Computed values

## MgCd$_{2}$ZnSe$_{4}$ (P3m1)
PET-OMat-S+D3(BJ) (machine-learned potential) results
cell volume: 211.5 Å³
number of atoms in the cell: 8

## calcium ferrite-type SrSc$_{2}$O$_{4}$
r2SCAN meta-GGA results
cell volume (28 atoms): 348.9 Å³
volume per atom: 12.46 Å³